Computed values

DFT (PBEsol) gives Be3HgSTe3 (Amm2) a lowest optical phonon at the zone centre (negative if imaginary) of 35.04 cm⁻¹.
HSE06 hybrid DFT gives GaCuRhCa2 (Imm2) (at p = 1 GPa) a lowest optical phonon at the zone centre (negative if imaginary) of 105.0 cm⁻¹.
r2SCAN meta-GGA gives LiVI3 (P63/mmc) (remark: not the ground state) a lowest optical phonon at the zone centre (negative if imaginary) of -170.8 cm⁻¹.
MACE-MPA-0 (machine-learned potential) predicts that W6B3C (Amm2) has a lowest optical phonon at the zone centre (negative if imaginary) of 71.17 cm⁻¹.